DFT results

With r²SCAN, we obtain for AgNiSc2 (P4/mmm) a Sc-site Vzz of -0.02 ×10²¹ V/m², a Ni-site Vzz of 0.55 ×10²¹ V/m², a Ni-site field-gradient asymmetry parameter of 0.00, a magnitude of the Ni quadrupole coupling constant of 2.16 MHz, a highest-frequency Ni NQR line of 1.08 MHz and an Ag-site Vzz of -2.09 ×10²¹ V/m².